DFT results

We ran r2SCAN+rVV10 on 1L-MoSSe (S side down)/Zn(10$\bar{1}$0) and found that its vacuum level with the sheet relative to that without it is -0.317 eV.